Computed values

Calculations on SrFeNO2 (P4/mmm) with SevenNet-l3i5 (machine-learned potential) yield a unit cell volume (Z = 1) of 59.53 Å³ and a volume per atom of 11.91 Å³. Calculations on Sr2ZrTiO6 (P4/mmm) with PBE yield a volume of the unit cell of 133.6 Å³, a number of formula units Z of 1 and a volume per atom of 13.36 Å³. With r²SCAN, we obtain for tetragonal Sc4Ru3Ir (I4/mmm) a unit cell volume (Z = 2) of 261.1 Å³ and a volume per atom of 16.32 Å³. With PET-OMat-S (machine-learned potential), we obtain for orthorhombic IrNiGeSi (Pmc21) a conventional cell volume of 112.3 Å³ and a number of atoms in the cell of 8. With MACE-MPA-0 (machine-learned potential), we obtain for delta1-molybdenum mononitride a cell volume V (2 atoms) of 19.84 Å³ and a volume per atom of 9.922 Å³. Calculations on tetragonal LuYS2 (P4/mmm) with r²SCAN yield a cell volume (4 atoms) of 80.76 Å³ and a volume per atom of 20.19 Å³. Calculations on rhombohedral Sr2Y (R-3m) with AM05 yield a unit cell volume (hexagonal axes) of 385.8 Å³, a number of atoms in the cell of 9 and a volume per atom of 42.87 Å³. With r²SCAN, we obtain for tetragonal yttrium disulfide (P4/nmm) a unit cell volume (Z = 2) of 118.6 Å³. Calculations on monoclinic GeSiN2O (Cm) with PBEsol yield a volume of the conventional unit cell of 129.0 Å³ and a number of formula units Z of 2. With r2SCAN+rVV10, we obtain for orthorhombic KSrBi (Pnma) a conventional cell volume of 492.4 Å³, a number of atoms in the cell of 12 and a volume per atom of 41.03 Å³. Calculations on triclinic Ti2W8Se13S16 (P-1) with r2SCAN+rVV10 yield a conventional cell volume (Z = 1) of 852.2 Å³. Calculations on rhombohedral Cu2HfBr6 (R-3) with r2SCAN+rVV10 yield a unit cell volume (hexagonal axes) of 710.6 Å³ and a number of atoms in the cell of 27. With r²SCAN, we obtain for hexagonal CrBe3 (P63/mmc) a unit-cell volume (8 atoms) of 72.88 Å³. With PET-MAD-S 1.6 (machine-learned potential), we obtain for rhombohedral Au4Li (R-3m) a volume of the unit cell (hexagonal axes, Z = 3) of 252.8 Å³ and a volume per atom of 16.85 Å³. With HSEsol, we obtain for CsNaIn2Si2 (P4mm) a unit-cell volume of 177.6 Å³ and a number of atoms in the cell of 6. Calculations on orthorhombic HfTaGa (Fmmm) with LDA yield a unit cell volume of 414.7 Å³, a number of formula units Z of 8 and a volume per atom of 17.28 Å³. Calculations on tetragonal tantalum pentoxide (I4/mmm) with PBE yield a volume of the conventional unit cell (14 atoms) of 268.6 Å³. Calculations on hexagonal diamond silicon (P63/mmc) with PBEsol yield a unit-cell volume (4 atoms) of 80.43 Å³ and a volume per atom of 20.11 Å³. Calculations on hexagonal Mg2Mo3O8 (P63mc) with HISS (remark: doubtful: the cells may differ in a second way, such as a distortion that only some of them made, so their differences needn't come from the stated change) yield a cell volume of 291.0 Å³, a number of atoms in the cell of 26 and a volume per atom of 11.19 Å³. With r2SCAN+rVV10, we obtain for 1T-tin disulfide a volume of the unit cell of 69.24 Å³, a number of formula units Z of 1 and a volume per atom of 23.08 Å³. With r2SCAN+rVV10, we obtain for tetragonal BiSnO2Br (I4mm) a volume of the unit cell (Z = 2) of 198.3 Å³. Calculations on orthorhombic lead zirconate (Pbam) with r²SCAN yield a cell volume V of 575.1 Å³, a number of formula units Z of 8 and a volume per atom of 14.38 Å³. With r²SCAN, we obtain for Nd4SmTbTa2N8 (C2/m) a volume of the conventional unit cell (64 atoms) of 930.6 Å³ and a volume per atom of 14.54 Å³. With r²SCAN, we obtain for orthorhombic Sr2PtSi3 (Fmmm) a unit cell volume of 1109 Å³, a number of atoms in the cell of 48 and a volume per atom of 23.10 Å³. Calculations on trigonal Zr3TiV2C6 (P3m1) with r2SCAN+SOC yield a unit cell volume of 134.0 Å³ and a number of atoms in the cell of 12. With r²SCAN, we obtain for Pt2In3 (P-3m1) a conventional cell volume of 100.5 Å³ and a number of formula units Z of 1. With LDA, we obtain for orthorhombic HfTi3O8 (C222) a volume of the unit cell (24 atoms) of 280.5 Å³. With PBEsol, we obtain for tetragonal Ti2RuAl (P4/mmm) a unit-cell volume of 59.49 Å³ and a number of formula units Z of 1. With PET-OMat-S (machine-learned potential), we obtain for trigonal LaSn2Ge2 (P-3m1) a volume of the conventional unit cell (Z = 1) of 137.4 Å³ and a volume per atom of 27.48 Å³. Calculations on monoclinic Ba3SrPt4Te4 (C2/m) with HSE06 yield a unit cell volume (24 atoms) of 679.8 Å³. Calculations on NaCl-type indium monotelluride with N12-SX yield a conventional cell volume (8 atoms) of 236.0 Å³. Calculations on MgInCu3Ag (R3m) with r2SCAN-L yield a volume of the conventional unit cell (hexagonal axes, Z = 3) of 285.1 Å³.